{"compound": "Cs4 Eu1 F12 Mg3", "space_group": "R-3m", "method": "r2SCAN", "calculated bandgap [eV]": 1.01}
{"compound": "Li3Pt2As", "space_group": "I41/amd", "method": "r2SCAN", "reflectivity at 450 nm [%]": 54, "reflectivity at 550 nm [%]": 53, "reflectivity at 633 nm [%]": 51, "reflectivity at 650 nm [%]": 51}
{"compound": "Pd5AgSb", "space_group": "P4/mmm", "method": "r2SCAN", "imaginary part of the dielectric constant due to interband transitions at 0.5 eV": 45, "imaginary part of the dielectric constant due to interband transitions at 0.75 eV": 31, "imaginary part of the dielectric constant due to interband transitions at 1 eV": 32, "imaginary part of the dielectric constant due to interband transitions at 1.25 eV": 24, "imaginary part of the dielectric constant due to interband transitions at 1.5 eV": 21, "imaginary part of the dielectric constant due to interband transitions at 2 eV": 16}
{"compound": "Li3NpPu2S6", "space_group": "C2/m", "method": "r2SCAN", "E_form [eV/atom]": -1.91}
{"compound": "Ca1 Co1 N1 P1", "space_group": "P4/nmm", "method": "HSE06", "calculated bandgap [eV]": 0.00}
{"compound": "Al1 Fe6 Ti1", "space_group": "P4/mmm", "method": "r2SCAN", "titanium 3d density of states at the Fermi energy per eV per titanium atom": 0.37, "iron 3d density of states at the Fermi energy per eV per iron atom": 0.40, "aluminum 3p density of states at the Fermi energy per eV per aluminum atom": 0.23}
{"compound": "Mo1 S8 W3", "space_group": "P-6m2", "system": "T = 600 K", "method": "r²SCAN+rVV10", "median speed of the phonons responsible for heat conduction along the hardest heat-flow direction [km s⁻¹]": 1.4, "median relaxation time τ of the heat carriers in the most thermally resistive direction [ps]": 82}
{"compound": "3C-carborundum", "method": "r2SCAN", "density ρ [g/cc]": 3.22, "decomposition energy (negative if stable) [meV atom⁻¹]": -299, "cohesive energy Ec [eV/atom]": 6.44, "measured": "density 3.21 g/cm³ (β (3C), 293 K), cohesive energy 6.34 eV per atom (β (cubic))"}
{"compound": "Au3 Yb7", "space_group": "P6_3mc", "method": "r2SCAN", "elastic shear modulus [GPa]": 12.6, "Young's modulus E [GPa]": 34.0, "Poisson coefficient": 0.35, "density ρ [g/cc]": 10.5, "bulk modulus (K) [GPa]": 38.5, "AU": 0.21}
{"compound": "Cs2 O4 Pb1 Zr1", "space_group": "Pmmn", "method": "r2SCAN", "calculated direct band gap [eV]": 3.47, "calculated E_gap with SO coupling [eV]": 3.35}
{"compound": "Cu2 Si1 Y1", "space_group": "P6_3/mmc", "method": "PBEsol", "stiffness matrix element C33 [GPa]": 121.8, "stiffness matrix element C44 [GPa]": 60.57, "ν (Hill average)": 0.277, "longitudinal sound velocity vl (polycrystalline) [km s⁻¹]": 5.432, "transverse acoustic velocity vT in polycrystalline form [km s⁻¹]": 3.017, "Debye characteristic temperature from elastic data [K]": 396.1}
{"compound": "As1 I1 Sr2", "space_group": "R-3m", "system": "uniaxial [1-100] strain of -1.5%", "method": "HSE06", "calculated bandgap [eV]": 2.13}
{"compound": "NiInNbSe3", "space_group": "P21/m", "method": "r2SCAN", "reflectivity at 450 nm [%]": 42, "reflectivity at 550 nm [%]": 44, "reflectivity at 633 nm [%]": 41, "reflectivity at 650 nm [%]": 40}
{"compound": "Co1 Cu1 Sb2", "space_group": "P-3m1", "method": "r2SCAN", "DOS spin polarization at EF [%]": -18}
{"compound": "diamond cubic elemental silicon", "space_group": "Fd-3m", "system": "complex of the iron interstitial and aluminum on a lattice site (Fe_i–Al_Si)", "method": "HSE06", "remark": "shallow levels aren't counted", "highest stable q [e]": 1, "minimum stable charge [e]": 0}
{"compound": "Li3 Pr1 Sb2", "space_group": "P-3m1", "system": "conduction-band electrons", "method": "r²SCAN+SOC", "remark": "The undoped crystal's own electrons and holes change the coefficient by 10 μV/K or more up to 10²⁰ per cm³ at 300 K, up to 10²⁰ at 600 K and up to 10²⁰ at 900 K, and the second set's often at heavier doping and lower temperature too. Those values hang on the overlap, and on giving electrons and holes the same relaxation time. r2SCAN can close a real gap. In the DFT code and without spin-orbit coupling, HSE06 gives these bands a gap of 0.07 eV", "thermoelectric power (TEP) at 300 K with doping of 1e+18 per cubic centimetre [uV/K]": -40, "thermoelectric power (TEP) at 300 K with doping of 1e+19 per cubic centimetre [uV/K]": -48, "thermoelectric power (TEP) at 300 K with doping of 1e+20 per cubic centimetre [uV/K]": -69, "thermoelectric power (TEP) at 300 K with doping of 1e+21 per cubic centimetre [uV/K]": -38}
{"compound": "ZrPtZn", "space_group": "P-62m", "method": "r2SCAN", "elastic shear modulus [GPa]": 49.1, "Young's modulus E [GPa]": 134, "Poisson coefficient": 0.36, "density ρ [g/cc]": 11.2, "bulk modulus (K) [GPa]": 158, "AU": 0.91}
{"compound": "Au3 Hf1 Na1 Te4", "space_group": "P-43m", "method": "SevenNet-l3i5 (machine-learned potential)", "E_form [eV/atom]": -0.52}
{"compound": "potassium manganese trifluoride (KMnF3)", "space_group": "Imma", "method": "r²SCAN+SOC", "anisotropy constant K [MJ/m³]": 0.0001, "MAE [meV per magnetic atom]": 0.00}
{"compound": "Au3Ru deposited on a-HfO2", "method": "r2SCAN", "remark": "a learned potential made the glass; this method failed a lab check: effective work function on HfO₂", "effective metal work function [eV]": 4.793}
{"compound": "Ga4 Pt1 Rh1 Sc2", "space_group": "Amm2", "method": "r2SCAN", "imaginary part of the dielectric constant due to interband transitions at 0.5 eV": 47, "imaginary part of the dielectric constant due to interband transitions at 0.75 eV": 30, "imaginary part of the dielectric constant due to interband transitions at 1 eV": 23, "imaginary part of the dielectric constant due to interband transitions at 1.25 eV": 19, "imaginary part of the dielectric constant due to interband transitions at 1.5 eV": 24, "imaginary part of the dielectric constant due to interband transitions at 2 eV": 17}
{"compound": "Pd5 Sb1 Se2", "space_group": "I4/mmm", "method": "r²SCAN+rVV10", "imaginary part of the dielectric constant due to interband transitions at 3 eV": 8.2, "imaginary part of the dielectric constant due to interband transitions at 5 eV": 5.8}
{"compound": "Ag2 Cl3 Cs1", "space_group": "Immm", "method": "SCAN0", "calculated Eg^dir [eV]": 4.602}
{"compound": "La6IrP2Se3", "space_group": "C2/m", "method": "r²SCAN+rVV10", "shortest La–Ir bond length [angstrom]": 2.86, "shortest La–P bond length [angstrom]": 2.95, "shortest La–Se bond length [angstrom]": 3.09}
{"compound": "LaPdSn", "space_group": "P-62m", "method": "PBEsol", "min. optical phonon freq. at Γ (imag. as negative) [cm^-1]": 81.72}
{"compound": "S4 Sn1 Ti2", "space_group": "C2/m", "method": "r2SCAN", "reflectivity at 450 nm [%]": 25, "reflectivity at 550 nm [%]": 38, "reflectivity at 633 nm [%]": 38, "reflectivity at 650 nm [%]": 38}
{"compound": "a-Se-Sb-Ge-S (22 at.% Sb, 20 at.% Ge and 15 at.% S, balance Se)", "method": "r²SCAN+rVV10", "remark": "a learned potential made the glass; this method failed its lab check; its conductivities tend to be low", "Allen–Feldman thermal conductivity κAF at 300 K [W/m-K]": 0.162, "300 K thermal diffusivity [mm²/s]": 0.120}
{"compound": "As1 Ba1 K1", "space_group": "F-43m", "method": "SOGGA", "remark": "doubtful", "average high-frequency dielectric constant": 6.405, "direction-averaged n(0)": 2.531}
{"compound": "Hg5 S4 Se1", "space_group": "P3m1", "method": "r²SCAN+rVV10", "shortest Hg–S bond length [angstrom]": 2.54, "shortest Hg–Se bond length [angstrom]": 2.63}
{"compound": "Ge1 Sc2 Se4", "space_group": "Fd-3m", "method": "GW (G0W0@HSE06)", "calculated bandgap [eV]": 1.47}
{"compound": "a-SiCaON (36.6 at.% Si, 2.8 at.% Ca, 29.7 at.% O and 30.9 at.% N)", "method": "r²SCAN+rVV10", "remark": "a learned potential made the glass; this method failed its lab check; its conductivities tend to be low", "thermal conductivity (Allen-Feldman, 600 K) [W/m-K]": 1.33}
{"compound": "Co5 Ti1 Y4", "space_group": "P4/mmm", "method": "r2SCAN", "calculated bandgap [eV]": 0.00}